First-principles data

## Y2AuO4 in I4/mmm
r2SCAN results
states at the Fermi level: 0.056 per eV per atom

## Ti2O(PO4)2 in P-1, p-type carriers
HSE06 + spin-orbit coupling results
remark: The holes are so heavy that they may hop rather than move in bands, which the calculation assumes
Seebeck coefficient at 900 K (doping 1e+18 per cm³): 798 μV/K
Seebeck coefficient at 900 K (doping 1e+19 per cm³): 600 μV/K
Seebeck coefficient at 900 K (doping 1e+20 per cm³): 402 μV/K
Seebeck coefficient at 900 K (doping 1e+21 per cm³): 208 μV/K

## ordered RhSn0.5Ge0.5 in Pmmn
r2SCAN results
interband ε2 (3 eV): 10
interband ε2 (5 eV): 12

## SrRu2Zn2C in P4/mmm
r2SCAN results
absorption of a small sphere in water (400 to 700 nm): 15 μm²/μm³
absorption of a small sphere in water (700 to 1350 nm): 8.9 μm²/μm³

## BaLa2Co3O9 in P-3
HSE06 results
calculated band gap: 0.00 eV

## Ca3Pd7Si4 in C2/m, (0 0 1)-oriented surface, half a layer of Pd termination above Pd and Ca
r2SCAN results
outer atoms move out from slab middle (Pd): -0.27 Å

## orthorhombic Ru4Si3(001)/rhombohedral Sb(01-15)
r²SCAN+rVV10 results
work of separation: 1.64 J/m²
shortest distance across: 2.57 Å
contact potential: 0.401 eV

## LaCu4P2 in R-3m
LDA results
bulk modulus: 140 GPa

## Mg2HgCdSe4 in I-42m, n-type carriers
r²SCAN + spin-orbit coupling results
highest power factor over relaxation time (300 K): 1.6 ×10¹⁰ W/(m K² s)
highest power factor over relaxation time (600 K): 4.2 ×10¹⁰ W/(m K² s)
highest power factor over relaxation time (900 K): 7.6 ×10¹⁰ W/(m K² s)

## zinc germanium diarsenide (ZnGeAs2) in P-4m2, Ge-site Ga (Ga_Ge), 1 in every 8 substituted
HSE06 results
remark: doubtful
density of states within about 0.4 eV of the Fermi level: 0.187 states/eV per atom

## Ru5Al6Ge in Immm
r2SCAN results
mean Bader basin volume (Ru): 22.6 Å³
mean Bader basin volume (Al): 5.2 Å³
mean Bader basin volume (Ge): 18.3 Å³

## Sr6Bi2AsS in P21/c
r²SCAN+rVV10 results
volume: 36.5 Å³/atom

## Na2MoO3(O2) in P1, no spin
r²SCAN+rVV10 results
calculated least direct gap: 2.87 eV

## Zr2TiNi2Pd2As4 in Pm
r2SCAN results
electrons per atom (filled shells, Pd 4d): 9.1
band centre from the Fermi level (filled shells, Pd 4d): -4.05 eV
electrons per atom (filled shells, As 4s): 1.6
band centre from the Fermi level (filled shells, As 4s): -12.15 eV
electrons per atom (filled shells, As 4p): 3.8
band centre from the Fermi level (filled shells, As 4p): -4.28 eV

## YPt3P in P4mm
r2SCAN results
states at Fermi level with spin-orbit coupling: 0.41 per eV per atom
cohesive energy with spin-orbit coupling: 5.67 eV/atom

## SrPdZn6 in P4/mmm
r2SCAN results
plasma frequency: 6.13 eV
rms Fermi velocity: 7.77 ×10⁵ m/s
resistivity times mean free path: 10.9 ×10⁻¹⁶ Ω m²
lowest plasma frequency: 5.52 eV
highest plasma frequency: 6.41 eV
resistivity times mean free path along best axis: 9.78 ×10⁻¹⁶ Ω m²